Simulation summary

formula & symmetry & case & method & formation energy with Fermi level in mid gap [eV] \\
\hline
LaAgOTe & P4/nmm, No. 129 & F substitutional on O, at the allowed chemical potentials that minimize its formation energy & r2SCAN with HSE06 band edges & 0.53 \\
Sr₂GaNbO₆ & I4/m, No. 87 & H interstitial, at the allowed chemical potentials that minimize its formation energy & r2SCAN with HSE06 band edges & 1.16 \\